First-principles data

formula & symmetry & theory & result \\
\hline
GdO & P3m1 & DFT-r2SCAN & cell volume 425.8 Å³; number of formula units Z 12; volume per atom 17.74 Å³ \\
cubic BP & - & DFT (LDA) & cell volume (8 atoms) 90.54 Å³; volume per atom 11.32 Å³ \\
Ga2AuRhLa & P4/nmm, no. 129 & optPBE-vdW & cell volume 205.5 Å³; number of atoms in the cell 10 \\
AuPt2Mg3 & P4/mmm, no. 123 & PET-OMat-S (machine-learned potential) & cell volume (6 atoms) 99.17 Å³ \\
FeMnTe2 & P-3m1, no. 164 & SevenNet-l3i5 (machine-learned potential) & cell volume 84.15 Å³; number of atoms in the cell 4; volume per atom 21.04 Å³ \\
Al2ScLaO6 & P4/mmm, no. 123 & DFT-r2SCAN & cell volume (10 atoms) 101.3 Å³ \\
ScNa2SbSe4 & P2/m, no. 10 & r2SCAN+rVV10 & cell volume (8 atoms) 192.3 Å³ \\
VNbZrN & P4mm, no. 99 & DFT-r2SCAN & cell volume (Z = 2) 113.8 Å³ \\
SrWN3 & P1 & DFT-r2SCAN & cell volume 143.6 Å³; number of atoms in the cell 10; volume per atom 14.36 Å³ \\
CrB-type AlZr & - & PET-OMat-S (machine-learned potential) & cell volume 158.0 Å³; number of atoms in the cell 8; volume per atom 19.74 Å³ \\
Re2S3Se & P-1, no. 2 & rev-vdW-DF2 & cell volume 229.4 Å³; number of formula units Z 2 \\
MoFeO4Cl & P4/nmm, no. 129 & r2SCAN+U+rVV10 & cell volume 226.1 Å³; number of atoms in the cell 14 \\
PtNiTa3 & Fmm2, no. 42 & DFT-r2SCAN & cell volume (Z = 4) 320.1 Å³ \\
Ni6Ga5 & C2/m & DFT-r2SCAN & cell volume (44 atoms) 537.7 Å³ \\
NiCu & Amm2 & MEAM (force field) & cell volume (Z = 2) 45.45 Å³ \\
SnHfO4 & Pmc21, no. 26 & DFT-PBEsol & cell volume (Z = 2) 224.3 Å³ \\
Cu3Ni & Pmmm, no. 47 & DFT-r2SCAN & cell volume 44.51 Å³; number of formula units Z 1; volume per atom 11.13 Å³ \\
Au2CdGeTe4 & Amm2 & MACE-MPA-0 (machine-learned potential) & cell volume (Z = 2) 533.2 Å³; volume per atom 33.33 Å³ \\
Sn3InPt2Ba2 & Cm, no. 8 & DFT-r2SCAN & cell volume (Z = 2) 439.4 Å³; volume per atom 27.46 Å³ \\
Al5Pt2Y & Immm, no. 71 & DFT-r2SCAN & cell volume (16 atoms) 285.3 Å³ \\
NdOAt & P4/nmm, no. 129 & r2SCAN+D3(BJ) & cell volume 158.7 Å³; number of formula units Z 2; volume per atom 26.44 Å³ \\
Cs4CuAu2Ag & Pmm2 & DFT-r2SCAN & cell volume (Z = 1) 327.2 Å³ \\
Al3Cu3NbMo & P4mm, no. 99 & BEEF-vdW & cell volume 117.3 Å³; number of formula units Z 1 \\
InGaPSb & Pm & DFT-PBE & cell volume 225.4 Å³; number of formula units Z 2; volume per atom 28.18 Å³ \\
PtNiCo2N & P4/mmm, no. 123 & DFT-r2SCAN & cell volume 54.60 Å³; number of atoms in the cell 5 \\
CuYCaI6 & P312, no. 149 & r2SCAN+rVV10 & cell volume 330.8 Å³; number of atoms in the cell 9 \\
ZnHgCd2S4 & P-4m2, no. 115 & DFT-r2SCAN & cell volume 191.7 Å³; number of atoms in the cell 8 \\
MnP-type ZrTe & - & DFT-r2SCAN & cell volume (Z = 4) 198.2 Å³; volume per atom 24.78 Å³ \\
MgGeO3 & R32, no. 155 & SevenNet-0 (machine-learned potential) & cell volume (hexagonal axes, Z = 6) 299.2 Å³; volume per atom 9.973 Å³ \\
AuCs & Pm-3m, no. 221 & DFT-PBEsol & cell volume 71.47 Å³; number of formula units Z 1; volume per atom 35.73 Å³ \\
Pt14RuNi & Amm2, no. 38 & DFT-r2SCAN & cell volume 482.2 Å³; number of atoms in the cell 32 \\
HfZr3O & Pm-3m & SCAN & cell volume 92.24 Å³; number of formula units Z 1; volume per atom 18.45 Å³ \\